Computed values

With r2SCAN+U, we obtain for monoclinic K3Cu2NiF9 (C2, monoclinic) a largest spin magnetic moment in an atom-centered sphere of 1.72 μB.
With r2SCAN, we obtain for Ca2MnPt2 (Immm) a DOS(E_F) (with SOC) of 0.50 per eV per atom and an E_coh (SOC) of 4.37 eV/atom.